Simulation summary

hexagonal LaYRu₆B₄ [P6/mmm, hexagonal] / vdW-DF-cx (remark: doubtful: it includes the strain energy of another functional's geometry) / ΔH_mix relative to YRu₃B₂ (P6/mmm) and LaRu₃B₂ (P6/mmm): 9.006 meV atom⁻¹